DFT results

crystal  symmetry  theory  E_f [eV per atom]
Ca2Mg3Rh2  C2/m  DFT (r2SCAN)  -0.39
BaAl2ZrO6  Pbcn  DFT (r2SCAN)  -3.36